Simulation summary

Li2TlI2Br (P-4m2)
functional: HSE06
calculated direct band gap: 4.19 eV
calculated E_gap with SO coupling: 3.01 eV
calculated smallest same-k valence-to-conduction gap with SOC: 3.69 eV

hexagonal PrCsS₂ (P6₃/mmc, no. 194)
functional: HSE06
remark: 4f levels left out
calculated direct band gap: 3.46 eV

Pu2P3N7 (P21212)
functional: HSE06
calculated direct band gap: 2.79 eV

triclinic Co₂FeV₃P₆O₂₄ (P1, no. 1)
functional: r2SCAN+U
calculated direct band gap: 0.38 eV

K2ZnCr2O8·2H2O (C2/c)
functional: HSE06
calculated direct band gap: 4.24 eV
calculated E_gap with SO coupling: 4.16 eV

orthorhombic Cr₂ScRbO₈ (Pnma, no. 62)
functional: HSE06
calculated direct band gap: 4.06 eV
calculated E_gap with SO coupling: 4.00 eV

PaH2Cl2 (R-3m)
functional: HSE06
calculated direct band gap: 1.01 eV

PKU-5 (Al4B6O15)
functional: HSE06
calculated direct band gap: 7.95 eV
calculated E_gap with SO coupling: 7.76 eV

tetragonal germanium disulfide (P4₂/nmc, no. 137)
functional: HSE06
calculated direct band gap: 2.45 eV
calculated E_gap with SO coupling: 2.27 eV
measured: GeS2 (phase not stated): band gap = 3.4 eV

orthorhombic WPtO₄ (Cmmm, no. 65)
functional: HSE06
calculated direct band gap: 0.83 eV
calculated E_gap with SO coupling: 0.62 eV
calculated density: 7.38 g/cm^3
energy relative to the most stable decomposition products: 207 meV atom⁻¹

double perovskite RuTbSr₂O₆
functional: HSE06
remark: 4f levels left out
calculated direct band gap: 2.56 eV

cubic HfCaF₆
functional: HSE06
calculated direct band gap: 9.52 eV
calculated E_gap with SO coupling: 9.52 eV
calculated smallest same-k valence-to-conduction gap with SOC: 9.52 eV